Simulation summary

triclinic Cs12P4O3Se5S8 [P1, no. 1], (1-11) facet; DFT (r2SCAN); E_surf: 0.2 J m-2
VBO3 [P21/m]; r2SCAN+U; average QTAIM atomic volume of V: 8.1 Å^3; average QTAIM atomic volume of B: 1.5 Å^3; average QTAIM atomic volume of O: 12.6 Å^3
monoclinic NaPuBr4 [C2/m, no. 12]; r2SCAN+rVV10; Pu–Br nearest-neighbor distance: 2.82 Å; Na–Br nearest-neighbor distance: 2.95 Å
monoclinic Y4Pd3Pt [Pm, no. 6]; DFT (r2SCAN); calculated band gap with SOC: 0.00 eV
η-carbide-type Mo3Fe3N; DFT (r2SCAN); rigidity modulus: 114 GPa; Young's modulus E: 294 GPa; Poisson coefficient: 0.28; crystallographic density Dx: 8.99 g cm⁻³; bulk modulus −V(∂P/∂V): 227 GPa; AU: 0.02
orthorhombic RhIn3 [Pnma, no. 62], pressurized to 4 GPa; OFR2; DOS near EF (about ±0.4 eV): 0.399 states/eV per atom
tetragonal YAu2Si2 [I4/mmm, no. 139]; DFT (PBEsol); DOS near EF (about ±0.2 eV): 0.236 states/eV per atom; unscreened plasma energy averaged over polarisation directions: 5.005 eV; Drude plasma frequency for light polarized in the basal plane: 4.983 eV; c-axis Drude plasma frequency: 5.048 eV; direction-averaged ρλ: 16.43 10⁻¹⁶ Ω m²; basal-plane ρλ: 17.70 10⁻¹⁶ Ω m²
monoclinic CuNiSe4 [P21/c, no. 14]; DFT (r2SCAN); magnetic moment: 0.0 μB per atom
LiBi3O4I2 [Amm2]; r2SCAN shifted to the HSE06 gap with spin–orbit coupling; calculated energy difference ΔE (absorption onset minus band gap): 0.34 eV; photon energy at which the direct absorption coefficient reaches 10 μm⁻¹: 2.98 eV; α_dir(589 nm): 0.00 per μm; photovoltaic efficiency limit of a 0.5 μm film from direct optical transitions: 13.3 %
cubic K3Sb [Fm-3m]; r2SCANh; calculated Eg^dir: 1.71 eV; crystallographic density Dx: 2.64 g cm⁻³; vs experimental value: band gap 1.4 eV (cubic, p-type), density 2.59 g/cm³ (cubic, BiF3 type, X-ray density)
orthorhombic PmBr2Cl [Cmcm, no. 63]; r2SCAN+rVV10; average volume per atom: 28 Å³ per atom
tetragonal Ag2CuPS4 [I-42m, no. 121]; DFT (PBEsol); calculated VBM–CBM gap: 0.7 eV
tetragonal TiIr2Au [P4/mmm, no. 123], lattice fixed to that of TiIr2Cu; DFT (r2SCAN); average nearest-neighbor distance: 2.652 Å; ⟨d⟩ from the Au site to its 12 NNs: 2.689 Å
La2ScAlS6 [P21/c]; r2SCAN shifted to the HSE06 gap; photon energy at which the direct absorption coefficient reaches 1 μm⁻¹: 3.16 eV; calculated energy difference ΔE (absorption onset minus band gap): 0.36 eV; photon energy at which the direct absorption coefficient reaches 10 μm⁻¹: 3.44 eV; α_dir(589 nm): 0.00 per μm; photovoltaic efficiency limit of a 0.5 μm film from direct optical transitions: 3.2 %
tetragonal VW2 [I4/mmm, no. 139]; DFT (r2SCAN); mean net atomic charge of V from Bader analysis: 0.78 e; mean net atomic charge of W from Bader analysis: -0.39 e
orthorhombic LaGeN2F [Cmcm, no. 63]; hybrid DFT (HSE06); minimum optical phonon frequency ω_min at the Γ point (imaginary modes negative): 57.53 1/cm